According to LDA, InPS<sub>4</sub> (space group I-4) has a volume of the unit cell of 271.0 Å³ and a number of formula units Z of 2.
According to r²SCAN, Co9H5 (space group I4/mmm) has a unit cell volume of 210.3 Å³ and a number of atoms in the cell of 28.
According to GGA-PBEsol, Rb3CrS4 (space group I-43m) has a unit cell volume of 479.0 Å³ and a number of formula units Z of 2.
At the HSE06 level, NiRhSc<sub>2</sub> (space group P4/mmm) shows a cell volume V (Z = 1) of 64.45 Å³.